Computed values

At the r2SCAN meta-GGA level, Sc6Te3Se2S [C2/m] shows an elastic constant (C46) of 13.1 GPa.

According to r2SCAN+rVV10 with HSE06 band edges, an As atom occupying a Te lattice site in InSiTe [R-3m] (under the most favorable growth conditions for the defect) has a formation energy with Fermi level in mid gap of 0.48 eV.

At the r2SCAN meta-GGA level, Sn2InPt2NiCe3 [Amm2] shows a quadrupole coupling size (In) of 87.7 MHz, a highest NQR line (In) of 14.6 MHz, a field gradient Vzz (Sn) of 10.1 ×10²¹ V/m² and a field gradient's asymmetry (Sn) of 0.87.

According to r2SCAN meta-GGA, Mo4Ta5 [P-3m1] has a unscreened plasma energy of free electrons of 6.50 eV, a least unscreened plasma energy over polarisations of 6.09 eV, a lowest plasmon of 14.92 eV, a plasmonic quality −ε1/ε2 at 633 nm of 0.00, a sunlight absorbed by an opaque piece of 35 % and a daylight through a 10 nm film of 19 %.